Crystal; Space group; Functional; Remark; Result
Cd2Ir2Al3Sn; #8; r2SCAN meta-GGA; -; "unit cell volume (Z = 2) 292.0 Å³; volume per atom 18.25 Å³"
Sr2Si; #62; DFT (PBEsol); -; "unit cell volume 385.2 Å³; number of atoms in the cell 12"
face-centered cubic Li; -; r2SCAN meta-GGA; -; "conventional cell volume 83.73 Å³; number of atoms in the cell 4; volume per atom 20.93 Å³"
β-FeSe; #129; r²SCAN+rVV10; "not the ground state; doubtful"; volume of the unit cell (4 atoms) 72.22 Å³
PrPt; #62; optB88-vdW; -; "unit cell volume 197.9 Å³; number of formula units Z 4"
Pb6Se3S2; #12; HSE06 hybrid DFT; -; "conventional cell volume 648.8 Å³; number of atoms in the cell 22"
C12H5CrF10O2P; #2; r²SCAN+rVV10; -; "unit-cell volume (Z = 2) 688.8 Å³; volume per atom 11.11 Å³"
In2Te3; Imm2; PET-OMAD-S (machine-learned potential); -; "unit cell volume 346.9 Å³; number of atoms in the cell 10"
BaAgIn6; #123; r2SCAN meta-GGA; -; "unit cell volume 222.7 Å³; number of formula units Z 1"
W2VSi6; #69; PET-OMAD-S (machine-learned potential); -; unit cell volume (Z = 4) 472.2 Å³
CaAgBi; #186; r2SCAN meta-GGA; -; "cell volume V (Z = 2) 159.6 Å³; volume per atom 26.60 Å³"
bcc V; -; DFT (PBEsol); -; "volume of the conventional unit cell 25.92 Å³; number of atoms in the cell 2"
NaZn3Ga2; P6/mmm; r2SCAN meta-GGA; -; volume of the unit cell (6 atoms) 107.6 Å³
CoSbF6; #1; r²SCAN+U+rVV10; -; cell volume (16 atoms) 207.0 Å³
BaSrBi4O8; Cm; HSE06+D3; doubtful: it relaxed to a cell whose proportions differ from the given one's by over 8%; unit-cell volume (28 atoms) 561.0 Å³
Ba4Mn2Hf2O11; #131; r2SCAN meta-GGA; -; "unit-cell volume 546.4 Å³; number of formula units Z 2"